Calculated properties

Compound, Symmetry, Method, Volume of the unit cell (16 atoms) [Å³]
AlRuTi2, "Fm-3m, no. 225", r2SCAN, 242.2